{"compound": "rhombohedral Sn5Ge3Si2", "space_group": "R3m", "method": "HSE06 hybrid DFT", "volume of the conventional unit cell (hexagonal axes) [Å³]": 846.9, "number of atoms in the cell": 30}
{"compound": "M'-YTaO4", "space_group": "P2/c", "method": "DFT (PBEsol)", "volume of the unit cell (Z = 2) [Å³]": 145.1}
{"compound": "cubic potassium niobate", "space_group": "Pm-3m", "method": "r2SCAN meta-GGA", "conventional cell volume (Z = 1) [Å³]": 63.84}
{"compound": "tetragonal HfZrGeTiO8", "space_group": "I-4", "method": "MACE-MPA-0+D3(BJ) (machine-learned potential)", "conventional cell volume (24 atoms) [Å³]": 250.1}
{"compound": "monoclinic HgCd2Te3", "space_group": "Cc", "method": "r²SCAN+rVV10", "unit-cell volume [Å³]": 831.4, "number of formula units Z": 4, "volume per atom [Å³]": 34.64}
{"compound": "Ba2Ca2As2O", "space_group": "I4/mmm", "method": "r²SCAN+rVV10", "unit cell volume (14 atoms) [Å³]": 372.0}
{"compound": "tetragonal AgIn2AsSe2", "space_group": "I-4m2", "method": "MS0", "unit cell volume (12 atoms) [Å³]": 339.7}
{"compound": "rhombohedral Ti2CuBe3", "space_group": "R-3m", "method": "DFT-LDA", "unit cell volume (hexagonal axes, 18 atoms) [Å³]": 197.1}